First-principles data

tetragonal La2TiPd9 (P4/mmm) was studied in r2SCAN, where its B_0 equals 136 GPa. Within r2SCAN+U, monoclinic LiMoP2O7 (P21) is found to have a B_0 of 67 GPa. Within r2SCAN, orthorhombic Ac2BiTe (Pmmn) is found to have a B_0 of 51 GPa. Within PBEsol, Ta2NbMoC3 (R3m) is found to have a B_0 of 297 GPa. tetragonal AgIn2SbTe2 (I-4m2) was studied in r2SCAN+rVV10, where its B_0 equals 45 GPa. tetragonal Y2BiSb (I41/amd) was studied in r2SCAN+rVV10, where its B_0 equals 63 GPa. monoclinic Ti6Ni2N (C2/m) was studied in r2SCAN, where its B_0 equals 156 GPa. triclinic SrCo(PO4)2 (P-1) was studied in r2SCAN+U, where its B_0 equals 39 GPa. Within r2SCAN, monoclinic BiTiS2 (P2/c) is found to have a B_0 of 72 GPa. Within r2SCAN+rVV10, monoclinic VIO5 (P21) is found to have a B_0 of 31 GPa. rhombohedral Rb2MnU3O11 (R-3c) was studied in r2SCAN+U, where its B_0 equals 106 GPa. Ba2AgZnSn2 (P-6m2) was studied in r2SCAN, where its B_0 equals 40 GPa.